| crystal | symmetry | method | result |
|---|---|---|---|
| orthorhombic LaGaO3 | Pnma, orthorhombic | r2SCAN | average volume of lanthanum atoms by Bader partitioning 17.2 Å3; average volume of gallium atoms by Bader partitioning 6.7 Å3; average volume of oxygen atoms by Bader partitioning 11.7 Å3 |
| orthorhombic zirconium titanium sulfide ZrTi2S | Pnma, orthorhombic | r2SCAN | average volume of zirconium atoms by Bader partitioning 17.6 Å3; average volume of titanium atoms by Bader partitioning 14.3 Å3; average volume of sulfur atoms by Bader partitioning 19.4 Å3 |
| IrSe2 | C2/m | r2SCAN | average volume of iridium atoms by Bader partitioning 17.7 Å3; average volume of selenium atoms by Bader partitioning 20.4 Å3 |
| orthorhombic La-Pd-Zn compound La2Pd5Zn3 | Ibam, orthorhombic | r2SCAN | average volume of lanthanum atoms by Bader partitioning 21.4 Å3; average volume of palladium atoms by Bader partitioning 20.8 Å3; average volume of zinc atoms by Bader partitioning 14.3 Å3 |
| V3Mo2Al | P4/mmm | r2SCAN | average volume of vanadium atoms by Bader partitioning 11.8 Å3; average volume of molybdenum atoms by Bader partitioning 18.4 Å3; average volume of aluminum atoms by Bader partitioning 14.8 Å3 |
| trigonal Zr-Ni-Ga-Al compound Zr2Ni4GaAl | P-3m1, trigonal | r2SCAN | average volume of zirconium atoms by Bader partitioning 13.5 Å3; average volume of nickel atoms by Bader partitioning 16.4 Å3; average volume of gallium atoms by Bader partitioning 14.7 Å3; average volume of aluminum atoms by Bader partitioning 8.0 Å3 |
| tetragonal barium strontium titanium oxide BaSrTi2O6 | I4mm, tetragonal | r2SCAN | average volume of barium atoms by Bader partitioning 19.9 Å3; average volume of strontium atoms by Bader partitioning 16.0 Å3; average volume of titanium atoms by Bader partitioning 6.9 Å3; average volume of oxygen atoms by Bader partitioning 12.5 Å3 |
| orthorhombic Nb-Mo-Rh compound Nb6Mo5Rh | Immm, orthorhombic | r2SCAN | average volume of niobium atoms by Bader partitioning 14.7 Å3; average volume of molybdenum atoms by Bader partitioning 18.1 Å3; average volume of rhodium atoms by Bader partitioning 19.7 Å3 |
| rhombohedral Ag1 F1 O2 Sr2 | R-3m, rhombohedral | r2SCAN | average volume of silver atoms by Bader partitioning 28.6 Å3; average volume of strontium atoms by Bader partitioning 18.1 Å3; average volume of oxygen atoms by Bader partitioning 16.9 Å3; average volume of fluorine atoms by Bader partitioning 16.6 Å3 |
| monoclinic F4 Mn3 O2 | C2, monoclinic | r2SCAN+U | average volume of manganese atoms by Bader partitioning 8.7 Å3; average volume of oxygen atoms by Bader partitioning 13.6 Å3; average volume of fluorine atoms by Bader partitioning 12.7 Å3 |
| AcPdSb | P63/mmc | r2SCAN+rVV10 | average volume of actinium atoms by Bader partitioning 25.7 Å3; average volume of palladium atoms by Bader partitioning 24.5 Å3; average volume of antimony atoms by Bader partitioning 31.1 Å3 |
| NiPdCuAl | F-43m | r2SCAN | average volume of nickel atoms by Bader partitioning 13.9 Å3; average volume of palladium atoms by Bader partitioning 18.8 Å3; average volume of copper atoms by Bader partitioning 11.1 Å3; average volume of aluminum atoms by Bader partitioning 6.2 Å3 |
| hexagonal PrP3O9·3H2O | P-6, hexagonal | r2SCAN | average volume of praseodymium atoms by Bader partitioning 16.3 Å3; average volume of hydrogen atoms by Bader partitioning 2.1 Å3; average volume of phosphorus atoms by Bader partitioning 2.9 Å3; average volume of oxygen atoms by Bader partitioning 16.1 Å3 |
| trigonal cesium thallium bromide Cs3Tl2Br9 | P-3m1, trigonal | r2SCAN+rVV10 | average volume of cesium atoms by Bader partitioning 38.6 Å3; average volume of thallium atoms by Bader partitioning 19.6 Å3; average volume of bromine atoms by Bader partitioning 37.4 Å3 |
| spinel Co3S4 | - | r2SCAN | average volume of cobalt atoms by Bader partitioning 10.2 Å3; average volume of sulfur atoms by Bader partitioning 18.7 Å3 |
| YZrAu4 | P4/mmm | r2SCAN | average volume of yttrium atoms by Bader partitioning 13.9 Å3; average volume of zirconium atoms by Bader partitioning 13.5 Å3; average volume of gold atoms by Bader partitioning 22.7 Å3 |